When orthorhombic In₂Rh₃Sc [Cmmm] is calculated with r2SCAN, the average Bader volume of Sc is 9.8 Å^3, the average Bader volume of Rh is 19.2 Å^3 and the average Bader volume of In is 15.4 Å^3.